First-principles data

* Ca₆AlSb₂ (space group #189): r2SCAN+rVV10 minimum Ca–Sb interatomic distance 3.14 Å, minimum Ca–Al interatomic distance 3.16 Å
* Sc₃Co₂Ga₉ (space group #71): r²SCAN smallest gallium–gallium separation d_min 2.47 Å, minimum Co–Ga interatomic distance 2.52 Å, minimum Sc–Co interatomic distance 2.80 Å, minimum Sc–Ga interatomic distance 2.93 Å
* MoFe₂ZnN (space group #123): r²SCAN minimum Fe–N interatomic distance 1.91 Å, minimum Mo–N interatomic distance 2.03 Å, minimum Mo–Zn interatomic distance 2.71 Å
* MnIn2I4 (space group P21/m): r2SCAN+U+rVV10 minimum Mn–I interatomic distance 2.69 Å, minimum In–I interatomic distance 3.39 Å
* La₃Zn₉Al₂ (space group #71): r²SCAN smallest zinc–zinc separation d_min 2.50 Å, minimum Zn–Al interatomic distance 2.62 Å, minimum La–Zn interatomic distance 3.11 Å
* RaGd₂PtO₅ (space group #127): r²SCAN minimum Pt–O interatomic distance 2.02 Å, minimum Gd–O interatomic distance 2.27 Å, minimum Ra–O interatomic distance 2.97 Å
* CaAu5Ga2 (space group Immm): r²SCAN minimum Au–Ga interatomic distance 2.48 Å, minimum Ca–Au interatomic distance 3.27 Å
* Tl₂PdAs₂Se₆ (space group #147): r2SCAN+rVV10 minimum As–Se interatomic distance 2.40 Å, minimum Pd–Se interatomic distance 2.52 Å, minimum Tl–As interatomic distance 3.19 Å
* Sc₃CoRu₂Ga₃ (space group #189): r²SCAN minimum Co–Ga interatomic distance 2.49 Å, minimum Ru–Ga interatomic distance 2.65 Å, minimum Sc–Ru interatomic distance 2.74 Å
* Zr₄Ti₂Sn₃C₃ (space group #15): r²SCAN minimum Ti–C interatomic distance 2.17 Å, minimum Zr–C interatomic distance 2.28 Å, minimum Ti–Sn interatomic distance 3.05 Å
* Sr₂Ir₃AgSb₄ (space group #115): r²SCAN minimum Ir–Sb interatomic distance 2.61 Å, minimum Ag–Sb interatomic distance 2.74 Å, minimum Sr–Sb interatomic distance 3.51 Å
* Sr₄Nb₂O₉ (space group #71): r²SCAN minimum Nb–O interatomic distance 1.88 Å, minimum Sr–O interatomic distance 2.37 Å